BaLiSH in P4/nmm by DFT (r2SCAN) (remark: without LO-TO splitting) => highest zone-center phonon 710 cm-1
Nb4TaCN4 in P-6m2 by hybrid DFT (HSE06) (remark: without LO-TO splitting) => highest zone-center phonon 689 cm-1
Ni5AuSn6 in R-3, at 8 GPa by DFT (r2SCAN) (remark: without LO-TO splitting) => highest zone-center phonon 285 cm-1
MgCa₂PAs in Cmc2₁ by DFT (r2SCAN) (remark: without LO-TO splitting) => highest zone-center phonon 351 cm-1
Zn₄Au₄Y₂CaSr in C2/m by DFT-PBEsol (remark: without LO-TO splitting) => highest zone-center phonon 192 cm-1
AuWZr₂ in Fm-3m by DFT (r2SCAN) (remark: without LO-TO splitting) => highest zone-center phonon 198 cm-1
In₄NAs₂Bi in I-4 by SevenNet-l3i5 (machine-learned potential) (remark: without LO-TO splitting) => highest zone-center phonon 338 cm-1
NaCaAsO4 in I-4 by PET-OMat-S+D3(BJ) (machine-learned potential) (remark: without LO-TO splitting) => highest zone-center phonon 787 cm-1
laitakarite (Bi₄Se₃), biaxially strained by +1% in the (0001) plane by GFN1-xTB (tight binding) (remark: without LO-TO splitting) => highest zone-center phonon 188 cm-1
Sn₂Mg₃Se₂Te₃ in C2/m by MACE-MPA-0 (machine-learned potential) (remark: without LO-TO splitting) => highest zone-center phonon 246 cm-1
TlY₂CsSe₄ in P-6m2 by DFT (LDA) (remark: without LO-TO splitting) => highest zone-center phonon 232 cm-1
Cu₃SrBa₂O₆ in C2/m, biaxially strained by +2.4% in the (100) plane, cell otherwise fixed by DFT (r2SCAN) (remark: without LO-TO splitting) => highest zone-center phonon 395 cm-1
HfTiS2Se2 in Cm by rVV10 (remark: without LO-TO splitting) => highest zone-center phonon 311 cm-1
Cu(IO3)(OH) in Pnma by r²SCAN+rVV10 (remark: without LO-TO splitting) => highest zone-center phonon 3382 cm-1
Zn₃PbTe₄ in P-43m by PET-OMat-S (machine-learned potential) (remark: without LO-TO splitting) => highest zone-center phonon 150 cm-1
ordered CaTe₀.₈S₀.₂ in Immm by r²SCAN+rVV10 (remark: without LO-TO splitting) => highest zone-center phonon 246 cm-1